DFT results

Formula, Symmetry, Case, Method, Remark, Result, experiment
CaY2ZrO6, R3, Y on Zr's site, HSE06, further charges may be stable, charge-state transition level (+/0) referenced to the VBM 0.10 eV; charge-state transition level (+/0) under the CBM 6.13 eV; charge-state transition level (0/-) referenced to the VBM 0.81 eV; charge-state transition level (0/-) under the CBM 5.42 eV, -
a-Si0.6Nb0.4O1.6N0.4 gate dielectric on GaN, -, -, r2SCAN with hybrid band edges, a learned potential made the glass; this method failed a lab check: barrier for electrons, CBM of Si0.6Nb0.4O1.6N0.4 relative to GaN 1.51 eV, -
SrPd2SbAs, I4/mmm, -, r²SCAN, -, minimum palladium–arsenic bond distance d_min 2.53 Å; minimum palladium–antimony bond distance d_min 2.66 Å; minimum strontium–arsenic bond distance d_min 3.41 Å, -
graftonite-type Mn3P2O8, -, -, HSE06, -, largest sphere-integrated Mn moment magnitude 4.22 μ_B, -
amorphous Zr0.45Sr0.33Al0.17La0.05O0.813N0.498, -, -, r2SCAN+rVV10, a learned potential made the glass, volumetric mass density 4.70 g/cm3, -
PdSr, No. 63, p-type conduction, r2SCAN with spin–orbit coupling, "The undoped crystal's own electrons and holes change the coefficient by 10 μV/K or more up to 10²¹ per cm³ at 300 K, up to 10²¹ at 600 K and up to 10²¹ at 900 K, and the second set's often at heavier doping and lower temperature too. Those values, of which some even have their sign reversed, hang on the overlap, and on giving electrons and holes the same relaxation time", (PF/τ)_max (300 K) 9.8 ×10¹⁰ W/(m K² s); (PF/τ)_max (600 K) 16 ×10¹⁰ W/(m K² s); (PF/τ)_max (900 K) 10 ×10¹⁰ W/(m K² s), -
cubic Ge(110) on cubic ZnSe(110), -, -, r2SCAN+rVV10 with HSE06 band edges, -, VBM of Ge relative to ZnSe 1.55 eV, the interface of Ge with ZnSe: valence band offset = 1.52 eV (Ge's edge is the higher)
In3AgP2Te2, No. 115, "substitutional Mg on the In site (Mg_In), site 1d at 0 0 0.5, in the growth that favours it most", r2SCAN+rVV10 with HSE06 band edges, -, defect formation energy at mid-gap 0.51 eV, -
Cs2Ag2TiS4, P42/mcm, -, r2SCAN+rVV10 shifted to the HSE06 gap, -, calculated optical absorption onset relative to Eg 0.62 eV; direct absorption onset at α = 10 μm⁻¹ 3.43 eV; direct absorption coefficient at 589 nm 0.00 per μm; limiting efficiency of a 0.5-micrometre-thick solar cell based on the direct absorption spectrum 3.7 %, -
film of monoclinic Pd5B2(11-1) on cubic LaN(100), -, -, r2SCAN+rVV10 with HSE06 band edges, this method failed a lab check: a barrier's change between two metals on one substrate, barrier height ΦBn 0.03 eV; barrier height ΦBp 0.61 eV, -
TlMgScI2Br4, C2, -, DD-r2SCANH, -, calculated electronic band gap 4.9 eV, -
AlCu3Y2Ge4, No. 115, -, r²SCAN, -, "absorption cross section per particle volume (C_abs/V) for a small sphere immersed in water, 400 to 700 nm 12 μm²/μm³; absorption cross section per particle volume (C_abs/V) for a small sphere immersed in water, 700 to 1350 nm 4.8 μm²/μm³", -